* Zr3Ru [Pm-3n]: PET-MAD-S 1.6 (machine-learned potential) unit cell volume (Z = 2) 159.3 Å³
* Nb₂MoO₇ [C2/m]: r2SCAN+rVV10 unit cell volume (Z = 6) 810.6 Å³
* BaSiF6 [Fm-3m]: HSE unit cell volume 629.1 Å³, number of atoms in the cell 32, volume per atom 19.66 Å³
* TaIrAl [I4mm]: rev-vdW-DF2 unit cell volume (Z = 2) 91.83 Å³
* VReO₄ [Cmmm]: r²SCAN unit cell volume (12 atoms) 124.9 Å³
* KZnP [P6₃/mmc]: r2SCAN+rVV10 unit cell volume (6 atoms) 142.2 Å³
* WMo₂S₄Se₂ [P3m1]: GFN1-xTB (tight binding) (remark: doubtful: it relaxed to a cell whose proportions differ from the given one's by over 8%) unit cell volume (Z = 1) 161.2 Å³
* Al (aluminum) [Fm3̄m]: GGA-PBE unit cell volume 65.85 Å³, number of atoms in the cell 4